In3Pd (space group Cmcm) | SG4 (remark: doubtful: it relaxed to a cell whose proportions differ from the given one's by over 8%) | D(E) averaged from about 0.2 eV below to about 0.2 eV above EF: 0.339 states/eV per atom
Ba2CdS3 (space group Pnma) | r2SCAN+rVV10 | convex hull distance ΔE_hull: 0.0 meV atom⁻¹ | cohesive energy (E_coh): 4.44 eV atom⁻¹ | mass density: 4.80 g/cm^3
Ba3F2In2O5 (space group I4/mmm) | r2SCAN | number of electrons in occupied 2p states per O atom: 5.2 | band center ε_2p − E_VBM of occupied O states: -1.74 eV | number of electrons in occupied 2p states per F atom: 5.8 | band center ε_2p − E_VBM of occupied F states: -4.21 eV
AlCo6Ge (space group P4/mmm), neutral Co-on-Ge antisite defect (Co_{Ge}), vs. pure elements, 32 atoms/cell | PBEsol | energy of formation: 0.9 eV
K3AlP2 (space group P-1), P vacancy, site 2i at 0.41 0.41 0.96, in the growth that favours it most | r2SCAN+rVV10 with HSE06 band edges (remark: further charges may be stable) | defect formation energy at the valence band maximum (q = +3): -0.77 eV | defect formation energy at the valence band maximum (q = +2): -0.58 eV | defect formation energy at the valence band maximum (q = +1): 0.13 eV | defect formation energy at the valence band maximum (q = 0): 1.49 eV
3R-Se2Ta (space group R3m), pressurized to 4 GPa | r2SCAN+D3(BJ) (remark: without LO-TO splitting) | highest optical phonon frequency at Γ: 262 cm-1
F3Y (space group P63/m), Cu interstitial (Cu_{i}), growth conditions most conducive to defect formation | r2SCAN with HSE06 band edges (remark: further charges may be stable) | defect formation energy at the valence band maximum (q = +3): -8.59 eV | defect formation energy at the valence band maximum (q = +2): -7.55 eV | defect formation energy at the valence band maximum (q = +1): -3.69 eV | defect formation energy at the valence band maximum (q = 0): 4.50 eV | defect formation energy at the valence band maximum (q = -1): 13.03 eV
CoMn2Zn (space group P4mm), pressurized to 10 GPa | r2SCAN | lowest Γ-point phonon frequency excluding acoustic modes (imaginary reported as negative): 200.0 cm-1
La2Ti2O7 (space group Cmc21), La and Ti on each other's sites, charge: 0 | r2SCAN | ΔE for site exchange of a nearby atom pair: 3.45 eV
Sr2ZrVO6 (space group P-1) | HSE06 | computed lowest direct bandgap: 2.37 eV
Al5P2Sb3 (space group R3m) | rev-vdW-DF2 (remark: doubtful: it includes the strain energy of another functional's geometry) | formation energy per atom: -0.3 eV atom⁻¹
AlAs2LiO7 (space group C2) | r2SCAN+rVV10 | K0: 123 GPa
Ge5Ti4W2 (space group Ibam) | r2SCAN | density of states at the Fermi level with spin-orbit coupling: 0.48 per eV per atom
GeLaOPt (space group P4/nmm) | r2SCAN | shortest La–O bond length: 2.41 angstrom | shortest Pt–Ge bond length: 2.49 angstrom
Pt3Si4TiY2 (space group P-4m2) | r2SCAN | number of electrons in occupied 3p states per Si atom: 3.0 | occupied Si 3p band center relative to the Fermi level: -3.86 eV
Cd3Hg2S4Se (space group R3m), +2% equibiaxial strain in (0001) | PET-OMat-S (machine-learned potential) | lowest Γ-point phonon frequency excluding acoustic modes (imaginary reported as negative): 22.92 cm-1
In7Te10 (space group R32) | r2SCAN+rVV10 | ΔE(VB1–VB2): 0.10 eV
Ga2MgO6Sn (space group R3) | r2SCAN | computed Eg^dir (with SOC): 3.46 eV
BaMnO6SrW(111) surface (space group F-43m), top layer a half layer of Mn, then BaO3 and, on the other side, top layer a half layer of Mn, then SrO3 | r2SCAN+U | mean E_surf: 1.06 J/m2 | occupied surface-state energy relative to the VBM: 0.14 eV | bulk CBM minus lowest unoccupied surface-state energy: 0.81 eV | isotropic part of the mean tensile surface stress: 0.0 N/m
SrRh2SiP (space group I4mm) | r2SCAN | electric field gradient (EFG) Vzz at silicon nuclei: 3.18 ×10²¹ V/m² | Si quadrupolar asymmetry parameter ηQ: 0.00 | electric field gradient (EFG) Vzz at phosphorus nuclei: 2.51 ×10²¹ V/m² | P quadrupolar asymmetry parameter ηQ: 0.00
Cl7K3V2 (space group I4/mmm) | r2SCAN+U+rVV10 | magnetization M: 0.0 μB per atom
AgGeIrSr (space group P4/nmm) | r2SCAN | density of states at the Fermi level with spin-orbit coupling: 0.42 per eV per atom
GaInSb6Y4 (space group Cm) | vdW-DF-cx | D(E) averaged from about 0.4 eV below to about 0.4 eV above EF: 0.226 states/eV per atom
MgMoZr (space group P4/nmm) | r2SCAN | intensity reflection coefficient at 450 nm: 59 % | intensity reflection coefficient at 550 nm: 58 % | intensity reflection coefficient at 633 nm: 55 % | intensity reflection coefficient at 650 nm: 55 %
AgGeSb2 (space group Pm) | r2SCAN+rVV10 | volume: 26 A^3/atom
Ca2ZnCrN4 (space group Pmn21), (110) surface, ending in Zn over N, from the bulk band edges | HSE06 | surface EA: 2.0 eV
CuS4TiZr (space group Imma) | r2SCAN | second-order elastic constant C11: 140 GPa | second-order elastic constant C12: 59.3 GPa | second-order elastic constant C13: 68.3 GPa | second-order elastic constant C22: 153 GPa | second-order elastic constant C23: 70.8 GPa | second-order elastic constant C33: 134 GPa
Br2FFeTl (space group P4/mmm) | r2SCAN+U | hole effective mass mh* in the (001) plane: 0.51 m_e | hole eff. mass (c direction): 0.54 m_e
MoO3 (space group Pna21) | r2SCAN | αe: 1.83 | Eb (electron polaron): 137 meV | electron polaron mass: 0.94 m_e | averaged LO-phonon energy ELO: 75 meV
NiSi on Si(110), with segregated Au | r2SCAN | interface energy: 1.21 J/m2
CuO24Sc15 (space group R-3) | r2SCAN (remark: the magnetic order is undecided) | maximum atomic magnetic moment μ_max: 1.00 μB | saturation magnetization: 0.05 T
Cu3IrPt2 (space group Pmmm) | HSE12s | lowest Γ-point phonon frequency excluding acoustic modes (imaginary reported as negative): 74.96 cm-1